Computed values

According to DFT (r2SCAN), chalcopyrite MgSiP2 has a hydrogenic donor ionization energy ED of 49.4 meV, an effective Bohr radius of a hydrogenic donor of 14.4 Å and an ε_static (point-charge screening) of 10.1.